Within rVV10, PbCdS2 (P4/mmm) is found to have a conventional cell volume (4 atoms) of 97.53 Å³.
monoclinic Sr₂ScNbO₆ (#12) was studied in PBEsol, where its conventional cell volume (20 atoms) equals 258.1 Å³ and its volume per atom equals 12.91 Å³.
tetragonal Y₂HfO₃ (#139) was studied in HSE06, where its conventional cell volume equals 158.5 Å³ and its number of formula units Z equals 2.
Within r2SCAN, orthorhombic SnGeTe₄ (#36) is found to have a conventional cell volume of 793.6 Å³ and a number of formula units Z of 4.
Within vdW-DF3-opt2, tetragonal Y₅NiTe₄ (#87) is found to have a conventional cell volume of 550.6 Å³ and a number of formula units Z of 2.
Within PET-MAD-S 1.6+D3(BJ) (machine-learned potential), tetragonal LiZn₂AlS₄ (#121) is found to have a conventional cell volume of 307.8 Å³ and a number of atoms in the cell of 16.
trigonal SnC₂Si₉ (#143) was studied in GFN1-xTB (tight binding), where its conventional cell volume equals 218.4 Å³ and its number of formula units Z equals 1.
Within optB88-vdW, MgNbIrZn (F-43m) is found to have a conventional cell volume (Z = 4) of 253.6 Å³.
Within PBEsol, monoclinic TiNb₂N₃ (#8) is found to have a conventional cell volume (12 atoms) of 123.3 Å³.
orthorhombic Gd₂Rh₅B₄ (#69) was studied in r2SCAN, where its conventional cell volume (44 atoms) equals 599.3 Å³.
monoclinic FePtSi₂ (#11) was studied in r2SCAN, where its conventional cell volume equals 107.6 Å³ and its number of atoms in the cell equals 8.
orthorhombic Y₂Co₂Sn (#65) was studied in r2SCAN, where its conventional cell volume equals 209.1 Å³ and its number of atoms in the cell equals 10.
Within PBE, K2SeO3 (P63) is found to have a conventional cell volume of 238.9 Å³ and a number of formula units Z of 2.
Within PBE, NiCu5 (R-3m) is found to have a conventional cell volume (hexagonal axes) of 255.1 Å³ and a number of atoms in the cell of 18.
Within PBEsol, tetragonal CdPt₅Sb (#123) is found to have a conventional cell volume of 120.0 Å³, a number of formula units Z of 1 and a volume per atom of 17.14 Å³.
Within HISS, tetragonal ZrNbGe₂Sb₂ (#99) is found to have a conventional cell volume (6 atoms) of 117.6 Å³.
trigonal InGa₅N₆ (#156) was studied in r2SCAN, where its conventional cell volume equals 145.2 Å³ and its number of atoms in the cell equals 12.
Within PET-OMAD-S (machine-learned potential), LiCdBi (F-43m) is found to have a conventional cell volume of 313.8 Å³ and a number of formula units Z of 4.
tetragonal hafnium germanate (#109) was studied in r2SCAN, where its conventional cell volume (Z = 4) equals 263.8 Å³.
NaBH8O7 (P-1) was studied in PBE+D3(BJ), where its conventional cell volume (34 atoms) equals 283.9 Å³.
trigonal Y₃Si₂I (#164) was studied in PBEsol, where its conventional cell volume equals 157.1 Å³ and its number of atoms in the cell equals 6.
cubic NbFeCoGa (#216) was studied in r2SCAN, where its conventional cell volume (16 atoms) equals 210.9 Å³.
Within r2SCAN, orthorhombic Ga₂AlAs₃ (#36) is found to have a conventional cell volume (Z = 4) of 547.3 Å³.
hexagonal RbTaS₃ (#186) was studied in r2SCAN+rVV10, where its conventional cell volume equals 258.0 Å³, its number of formula units Z equals 2 and its volume per atom equals 25.80 Å³.